First-principles data

RhHf (Pm-3m) / HSE12s / cell volume (Z = 1): 34.32 Å³
InAlO3 (R32, No. 155) / SevenNet-l3i5+D3(BJ) (machine-learned potential) / conventional cell volume (hexagonal axes): 321.3 Å³ / number of atoms in the cell: 30
Sc3AlN4 (R-3m, No. 166) / GGA-PBEsol / unit cell volume (hexagonal axes): 251.4 Å³ / number of formula units Z: 3 / volume per atom: 10.48 Å³
Be15TiS16 (I-43m) / r²SCAN / cell volume (Z = 2): 960.0 Å³ / volume per atom: 15.00 Å³
Hf3TiAl2C2 (P3m1, No. 156) / r²SCAN / unit cell volume: 127.0 Å³ / number of formula units Z: 1 / volume per atom: 15.87 Å³
D0a MoNi3 / r²SCAN / conventional cell volume (8 atoms): 92.32 Å³ / volume per atom: 11.54 Å³
LaBiMgGeO6 (R3) / r2SCAN+U / unit cell volume (hexagonal axes): 354.3 Å³ / number of formula units Z: 3
CsHoCdTe3 (Cmcm, No. 63) / r2SCAN+rVV10 / volume of the unit cell: 878.4 Å³ / number of formula units Z: 4
In4Al4NAs7 (R3m, No. 160) / PET-MAD-S 1.6 (machine-learned potential) / cell volume (hexagonal axes, 48 atoms): 1143 Å³
NiRu3P8 (P2/m, No. 10) / r²SCAN / volume of the conventional unit cell (Z = 1): 172.4 Å³ / volume per atom: 14.37 Å³
HfTi3O8 (Pm, No. 6) / r²SCAN / unit cell volume: 210.0 Å³ / number of formula units Z: 1 / volume per atom: 17.50 Å³
Hf4Si3GeS4 (I-42m, No. 121) / rVV10 / cell volume: 415.4 Å³ / number of atoms in the cell: 24 / volume per atom: 17.31 Å³